Computed values

Ru3ZnSi2 (P4/mmm) was studied in HSE06, where its D(E) averaged from about 0.2 eV below to about 0.2 eV above EF equals 0.333 states/eV per atom.